## monoclinic Ba3Ca7 in No. 12
r²SCAN results
net spin moment: 0.00 μ_B/atom

## orthorhombic CoNi2IrAl4 in No. 47
HSE06 results
Debye temperature from elastic constants: 513.8 K

## orthorhombic Li2Ti2(PO4)3 in No. 60
r2SCAN+U results
avg. Bader charge (Li): 0.91 e
avg. Bader charge (Ti): 2.35 e
avg. Bader charge (P): 3.91 e
avg. Bader charge (O): -1.52 e

## orthorhombic Zn2Cd2SeTe3 in No. 38
MACE-MPA-0+D3(BJ) (machine-learned potential) results
average volume per atom: 30.1 Å^3/atom

## rhombohedral LaLuO3 in No. 148, evaluated at temperature T = 600 K
r²SCAN results
cubic-to-harmonic force ratio in percent at classical thermal displacements: 21
Γ_4ph as a percentage of Γ_total for heat-carrying phonons: 8
coherence contribution to lattice thermal conductivity in percent: 16

## rhombohedral SrIn2SnCl6 in No. 146
r2SCAN+rVV10 results
in-plane electron effective mass m*_ab: 4.9 m_e
electron effective mass along c: 0.72 m_e

## trigonal YSc2N3 in No. 164
r2SCAN+SOC results
remark: The undoped crystal's own electrons and holes change the coefficient by 10 μV/K or more up to 10¹⁹ per cm³ at 600 K and up to 10²⁰ at 900 K, and the second set's often at heavier doping and lower temperature too. Those values, of which some even have their sign reversed, hang on the gap, and on giving electrons and holes the same relaxation time. r2SCAN usually makes a gap too narrow. HSE06 gives these bands a gap of 0.90 eV
intrinsic Seebeck coefficient along the a axis at 300 K: -286 μV/K
intrinsic Seebeck coefficient along the a axis at 600 K: -148 μV/K
intrinsic Seebeck coefficient along the a axis at 900 K: -103 μV/K
Seebeck coefficient along c at zero doping and T = 300 K: -271 μV/K
Seebeck coefficient along c at zero doping and T = 600 K: -162 μV/K
Seebeck coefficient along c at zero doping and T = 900 K: -120 μV/K

## hexagonal CaAgAs in No. 189
r2SCAN+SOC results
remark: The undoped crystal's own electrons and holes change the coefficient by 10 μV/K or more up to 10¹⁸ per cm³ at 300 K, up to 10¹⁹ at 600 K and up to 10¹⁹ at 900 K, and the second set's often at heavier doping and lower temperature too. Those values hang on the gap, and on giving electrons and holes the same relaxation time. r2SCAN usually makes a gap too narrow. HSE06 gives these bands a gap of 0.07 eV
intrinsic conductivity normalised by the relaxation time τ at 300 K: 0.77 ×10¹⁸ per Ω m s
intrinsic conductivity normalised by the relaxation time τ at 600 K: 2.4 ×10¹⁸ per Ω m s
intrinsic conductivity normalised by the relaxation time τ at 900 K: 4.0 ×10¹⁸ per Ω m s

## Ti3MoC4 in R-3m
HSE06 results
computed electronic band gap: 0.00 eV

## largely disordered AlMg on amorphous HfSiO4 with 7 O/nm² between them
r²SCAN results
remark: a learned potential made the glass
workfunction of the detached gate metal: 3.402 eV

## Sc4Ge2C in I4/mmm
r²SCAN results
solar absorptivity of the opaque material: 53 %
VLT (10 nm film): 25 %
hyperbolic window width: 0.00 eV
mean interband ε″ (800–2500 nm): 19

## LuSi/Si (110) Schottky contact, with Te segregation
r²SCAN results
interfacial energy per unit area (γ_int): 0.87 J m-2

## hexagonal Ag4Pt2GaGe in No. 187
HSE06 results
density of states within about 0.2 eV of the Fermi energy: 0.347 states/eV per atom

## orthorhombic Tl2Cu2SnSe4 in No. 42, (1 1 0) face, slab thickness = 8.0 Å
r²SCAN results
surface EA: 4.36 eV

## InSe (0001) (P-6m2) deposited on RbTmS2 (0001) (R-3m)
r2SCAN+rVV10 results
interfacial work of separation: 0.24 J m-2
shortest interatomic distance across the interface: 3.72 angstrom
interface dipole potential step ΔV: 2.43 eV

## monoclinic Ag2AuZn7 in No. 8
r²SCAN results
average QTAIM atomic volume of Ag: 18.8 Å^3
average QTAIM atomic volume of Au: 22.0 Å^3
average QTAIM atomic volume of Zn: 14.0 Å^3

## monoclinic LiTlCdSe3 in No. 8, (0 1 0) face
HSE06, as a correction to r2SCAN+rVV10 results
surface IP (HSE06): 6.32 eV
surface electron affinity χ calculated with HSE06: 4.89 eV

## HfO2 (11-1) (P2_1/c) deposited on FeF2 (110) (P4_2/mnm)
r2SCAN+rVV10 results
interfacial work of separation: 1.91 J m-2
shortest interatomic distance across the interface: 1.92 angstrom
interface dipole potential step ΔV: -0.78 eV

## triclinic MnSnF4 in No. 2
r2SCAN+U results
net spin moment: 0.00 μ_B/atom

## tetragonal Cs2SeI4 in No. 139, (001) biaxial strain, ε = -2.4%
r2SCAN+D3(BJ) results
remark: without LO-TO splitting
maximum zone-center phonon frequency (no LO-TO splitting): 142 cm-1

## orthorhombic ZnNbN in No. 25
r²SCAN results
computed electronic band gap: 0.00 eV

## ZrFeCo4 in F-43m, -1.2% biaxial strain in the (001) plane
PBEsol+DMFT results
maximum long-time d-shell magnetic moment in the paramagnetic phase: 2.546 Bohr magnetons
maximum equal-time d-shell moment: 2.754 Bohr magnetons

## orthorhombic Sc3GaN4 in No. 65
PET-OMAD-S (machine-learned potential) results
frequency of the lowest Γ-point optical mode (negative values denote imaginary frequencies): 104.2 cm-1

## cubic Ba3Bi4O12 in No. 204
GGA-PBEsol results
shear modulus of elasticity: 67 GPa
elastic modulus (E): 169 GPa